Calculated properties

At the r²SCAN+rVV10 level, La6As3P2O (space group C2/m) shows a unit cell volume (Z = 2) of 640.3 Å³.
At the revPBE level, alpha-CuSCN shows a unit cell volume of 563.2 Å³, a number of atoms in the cell of 32 and a volume per atom of 17.60 Å³.
At the r²SCAN+rVV10 level, Pt2PdS6 (space group R-3m) shows a unit cell volume (hexagonal axes, 27 atoms) of 510.8 Å³ and a volume per atom of 18.92 Å³.
According to AM05, delta′-NbN has a unit cell volume of 42.38 Å³ and a number of atoms in the cell of 4.